DFT results

Crystal	Space group	Functional	Remark	Result
CdTiTeO₆	P312, No. 149	PBEsol	-	cell volume V (Z = 1) 110.5 Å³
SnGeAs₂	I4̄2d, No. 122	r2SCAN	doubtful: it relaxed to a cell whose proportions differ from the given one's by over 8%	unit cell volume 409.6 Å³; number of formula units Z 4
Ti₄VC₅ (titanium vanadium carbide)	R3̄m, No. 166	PET-OMAD-S (machine-learned potential)	-	unit-cell volume (hexagonal axes, Z = 3) 289.1 Å³; volume per atom 9.635 Å³
MgHgO₂ (magnesium mercury oxide)	R3̄m, No. 166	r2SCAN	-	unit cell volume (hexagonal axes) 159.9 Å³; number of formula units Z 3
Cs2RbPu3F12	R-3m	r2SCAN+U	-	conventional cell volume (hexagonal axes) 1305 Å³; number of formula units Z 3
SnPbSeTe	I4̄m2, No. 119	MACE-MPA-0 (machine-learned potential)	-	cell volume V (Z = 4) 507.0 Å³
TaTiN₂ (tantalum titanium nitride)	Pmm2, No. 25	PBE	-	unit cell volume 41.64 Å³; number of formula units Z 1
intermetallic Pd₂CuAu	P4/mmm, No. 123	r2SCAN	-	unit cell volume 58.80 Å³; number of formula units Z 1; volume per atom 14.70 Å³
wolframite InTaO₄	P2/c, No. 13	r2SCAN	-	unit cell volume (12 atoms) 145.3 Å³
Mn4Fe3Al	R-3m	r2SCAN	-	unit cell volume (hexagonal axes, Z = 3) 305.0 Å³
KMgAs (potassium magnesium arsenide)	P4/nmm, No. 129	HSE06+D3	-	cell volume (6 atoms) 149.5 Å³
BaZnSbF	P4/nmm, No. 129	SevenNet-0 (machine-learned potential)	-	cell volume V 196.2 Å³; number of atoms in the cell 8
intermetallic ZrScAl₆	Fm3̄m, No. 225	MACE-MPA-0 (machine-learned potential)	-	unit cell volume (Z = 4) 552.1 Å³
Ti₈Ge₄AlSnPb₂	C2/m, No. 12	MACE-MPA-0 (machine-learned potential)	-	conventional cell volume (32 atoms) 605.0 Å³
MnCu₃N (manganese copper nitride)	P4/mmm, No. 123	PBEsol	not the ground state	unit cell volume 55.21 Å³; number of formula units Z 1; volume per atom 11.04 Å³
Al₂SiGeP₂	Cm, No. 8	MACE-MPA-0 (machine-learned potential)	-	unit cell volume 256.3 Å³; number of atoms in the cell 12; volume per atom 21.36 Å³